HfNb2CN2 in I4mm, (110) surface, 6.7 Å film by r2SCAN => calculated band gap 0.00 eV
UAuCu4 in F-43m by PBEsol+SOC (remark: not the ground state; doubtful) => calculated band gap 0.00 eV; vs measured: band gap 0 eV (AuBe5 type, a metal, no gap)
PtSe2 in Fd-3m by HSE06 => formation energy -0.49 eV per atom
VPt3 in Pm-3m, -2% uniaxial strain along [111] by PBEsol (remark: doubtful) => magnetic moment 0.31 μB per atom; vs measured: unstrained VPt3 (Cu3Au type, Pm-3m): saturation moment per atom 0.0253 μB (atomically ordered)
ZnIn2Se4 in P-42m by optB88-vdW+U => lowest optical phonon at the zone centre (negative if imaginary) 54.30 cm⁻¹
Sm₂Te₂S in No. 63 by r2SCAN+rVV10 (remark: 4f levels left out) => energy above hull 10 meV/atom, density 6.58 g/cm³, formation energy with spin-orbit coupling -1.933 eV/atom
VCoAs in No. 62 by r2SCAN => shear modulus 107 GPa, Young's modulus 266 GPa, Poisson ratio 0.24, density 7.95 g/cm³, hydrostatic bulk modulus 171 GPa, universal anisotropy index 0.08
AgTiSnS₄ in No. 74 by r2SCAN => density 4.48 g/cm³
CaFeO₂ in No. 11 by PBEsol+DMFT at 600 K, paramagnetic => largest instantaneous local moment along one axis by DMFT 3.88 μB, paramagnet's largest lasting local moment along one axis by DMFT 3.86 μB, gap of the paramagnet by DMFT 3.0 eV
V₄CrFe₃ in No. 123 by r2SCAN (remark: doubtful) => magnetic moment 0.28 μB per atom
TaCo2Ga in Fm-3m, -3.6% biaxial strain in the (001) plane by r2SCAN => density 12.19 g/cm³, mean distance to the nearest neighbour 2.540 Å, shortest distance from Ta to its first shell of neighbours 2.540 Å, longest distance from Ta to its first shell of neighbours 2.540 Å, strain normal to the (001) plane 4.595 %
Ba₂Pb in No. 62 by r2SCAN shifted to the HSE06 gap+SOC => refractive index at 589 nm (along a) 3.06, refractive index at 589 nm (along b) 3.34, refractive index at 589 nm (along c) 3.24
cotunnite-type EuF₂ by r2SCAN => mean surface energy of the equilibrium shape 0.63 J/m², share of the equilibrium shape on its main form of face 36 %, flatness of the equilibrium shape 1.07, elongation of the equilibrium shape 1.02, sphericity of the equilibrium shape 0.95, formation energy of a 5 nm particle -4.012 eV per atom
NpNBr in No. 166 by r2SCAN+rVV10 => electron density of states mass 1.8 m_e, effective density of conduction states at 300 K 6e+19 per cm³, distance to the next conduction band of its spin 0.02 eV, hole mass 1.9 m_e, hole density of states mass 4.7 m_e, effective density of valence states at 300 K 2.5e+20 per cm³
Ti₄PtCu in No. 65 by r2SCAN+SOC => density of states within about 0.4 eV of the Fermi level 0.754 states/eV per atom
Sr₃US₆ in No. 167 by r2SCAN+rVV10 => energy above hull 44 meV/atom, cohesive energy 5.04 eV/atom, density 4.27 g/cm³, formation energy with spin-orbit coupling -2.026 eV/atom